First-principles data

Compound; Symmetry; Case; Functional; Result
W3Mo5; Cmmm, no. 65; -; r2SCAN; "⟨q_Bader⟩(W) -0.11 e; ⟨q_Bader⟩(Mo) 0.06 e"
Be2GeO4; I-4, no. 82; temperature: 300; r2SCAN; κL,c(300 K) from DFT (r2SCAN) + phonon BTE 51.86 W/m-K
MgSeO4; I-4, no. 82; -; PBEsol; atomic volume 18.7 A^3/atom
YAsTe; Pnma, no. 62; -; r²SCAN+rVV10; DOS at the Fermi level (SOC included) 0.21 per eV per atom